Simulation summary

O5V3 (P-1) / r2SCAN+U / phonon cutoff frequency: 750 cm-1 / highest LO phonon frequency at Γ: 737 cm-1 / first moment of the normalized phonon density of states: 389 cm-1 / Debye characteristic temperature from the first moment of the phonon spectrum: 747 K / maximum phonon gap: 17 cm-1 / E_ZPE: 72.4 meV/atom
Cd3Sb3Tl2 (C2/m) / r2SCAN+rVV10 / phonon cutoff frequency: 166 cm-1 / first moment of the normalized phonon density of states: 80 cm-1 / Debye characteristic temperature from the first moment of the phonon spectrum: 154 K / maximum phonon gap: 10 cm-1 / E_ZPE: 15.0 meV/atom / specific heat capacity at constant volume cV (T = 298 K): 0.177 J/(g K)
BiInSe2 (C2/m) / r2SCAN+rVV10 (remark: has imaginary modes; may be too low, without LO-TO splitting) / phonon cutoff frequency: 214 cm-1
AuIrS2 (R-3m) / r2SCAN meta-GGA / phonon cutoff frequency: 459 cm-1 / first moment of the normalized phonon density of states: 240 cm-1 / Debye characteristic temperature from the first moment of the phonon spectrum: 460 K / maximum phonon gap: 99 cm-1 / E_ZPE: 44.6 meV/atom / specific heat capacity at constant volume cV (T = 298 K): 0.192 J/(g K)
MgCo2O4 (Fd-3m) / r2SCAN+U / phonon cutoff frequency: 748 cm-1 / highest LO phonon frequency at Γ: 748 cm-1 / first moment of the normalized phonon density of states: 459 cm-1 / Debye characteristic temperature from the first moment of the phonon spectrum: 881 K / maximum phonon gap: 26 cm-1 / E_ZPE: 85.4 meV/atom
Ag3Cl8Na2 (C2/m) / r2SCAN+rVV10 (remark: may be too low, without LO-TO splitting) / phonon cutoff frequency: 296 cm-1
Ni3Ti-type Pd3Ti / r2SCAN meta-GGA / phonon cutoff frequency: 239 cm-1 / first moment of the normalized phonon density of states: 156 cm-1 / Debye characteristic temperature from the first moment of the phonon spectrum: 299 K / maximum phonon gap: 0 cm-1 / E_ZPE: 29.0 meV/atom / specific heat capacity at constant volume cV (T = 298 K): 0.258 J/(g K)
BaCuO7P2 (P-1) / r2SCAN meta-GGA / phonon cutoff frequency: 1245 cm-1 / highest LO phonon frequency at Γ: 1245 cm-1 / first moment of the normalized phonon density of states: 468 cm-1 / Debye characteristic temperature from the first moment of the phonon spectrum: 897 K / maximum phonon gap: 137 cm-1 / E_ZPE: 87.0 meV/atom
MnO11P4 (P2_1/c) / r2SCAN+U / phonon cutoff frequency: 1407 cm-1 / highest LO phonon frequency at Γ: 1400 cm-1 / first moment of the normalized phonon density of states: 534 cm-1 / Debye characteristic temperature from the first moment of the phonon spectrum: 1025 K / maximum phonon gap: 128 cm-1 / E_ZPE: 99.4 meV/atom
HfPt4Sb4Ti2 (I-42m) / r2SCAN meta-GGA / phonon cutoff frequency: 267 cm-1 / first moment of the normalized phonon density of states: 153 cm-1 / Debye characteristic temperature from the first moment of the phonon spectrum: 293 K / maximum phonon gap: 17 cm-1 / E_ZPE: 28.4 meV/atom / specific heat capacity at constant volume cV (T = 298 K): 0.169 J/(g K)
Al3Fe (P4_2/mnm) / r2SCAN meta-GGA (remark: may be too low, without LO-TO splitting) / phonon cutoff frequency: 475 cm-1
CuAu-I-type AsGa2Sb / r2SCAN+rVV10 / phonon cutoff frequency: 260 cm-1 / highest LO phonon frequency at Γ: 260 cm-1 / first moment of the normalized phonon density of states: 163 cm-1 / Debye characteristic temperature from the first moment of the phonon spectrum: 313 K / maximum phonon gap: 0 cm-1 / E_ZPE: 30.3 meV/atom
tetragonal NbO4Y (I4_1/a) / r2SCAN meta-GGA / phonon cutoff frequency: 831 cm-1 / highest LO phonon frequency at Γ: 831 cm-1
MnO6SnTe (P321) / r2SCAN+U / phonon cutoff frequency: 774 cm-1 / first moment of the normalized phonon density of states: 384 cm-1 / Debye characteristic temperature from the first moment of the phonon spectrum: 736 K / maximum phonon gap: 16 cm-1 / E_ZPE: 71.4 meV/atom / specific heat capacity at constant volume cV (T = 298 K): 0.417 J/(g K)
MgNi2O3 (Immm) / r2SCAN+U / phonon cutoff frequency: 618 cm-1 / highest LO phonon frequency at Γ: 618 cm-1 / first moment of the normalized phonon density of states: 351 cm-1 / Debye characteristic temperature from the first moment of the phonon spectrum: 673 K / maximum phonon gap: 0 cm-1 / E_ZPE: 65.3 meV/atom
Fe3B7O13Cl (R3c) / r2SCAN+U / phonon cutoff frequency: 1393 cm-1 / highest LO phonon frequency at Γ: 1393 cm-1 / first moment of the normalized phonon density of states: 612 cm-1 / Debye characteristic temperature from the first moment of the phonon spectrum: 1173 K / maximum phonon gap: 137 cm-1 / E_ZPE: 113.7 meV/atom